[HSE06 hybrid DFT] Ba10CaLa (I4/mmm) (remark: doubtful: it relaxed to a cell whose proportions differ from the given one's by over 8%): volume of the unit cell = 1500 Å³, number of formula units Z = 2
[optPBE-vdW] tetragonal YCoGe (P4/nmm, #129): volume of the unit cell = 109.5 Å³, number of formula units Z = 2